## CdSc2SnO6 (cadmium scandium tin oxide) in R3, #146, ε_[0001] = -1%, uniaxial
PBEsol results
absorption edge at α = 10 μm⁻¹: 3.860 eV
reflectivity at 589 nm: 15.59 %
index of refraction at 589 nm: 2.305
absorption index k at 589 nm: 0.000
index of refraction at 193 nm: 2.020
absorption index k at 193 nm: 1.389